r2SCAN meta-GGA gives triclinic NaCa<sub>4</sub>B<sub>3</sub>O<sub>9</sub> (space group P1) an optical dielectric constant of 2.89, a wavenumber of the softest optical phonon of 104 cm⁻¹, an ω<sub>max</sub>(Γ) with LO–TO splitting of 1391 cm⁻¹ and a Pekar factor 1/ε<sub>∞</sub> − 1/ε_0 of 0.241. HSE06 hybrid DFT predicts that trigonal Sc<sub>6</sub>Ca<sub>2</sub>SrO<sub>12</sub> (space group P-3) has an optical dielectric constant of 3.90, a frequency of the lowest-lying optic mode at the zone centre of -56 cm⁻¹ and an ω<sub>max</sub>(Γ) with LO–TO splitting of 685 cm⁻¹.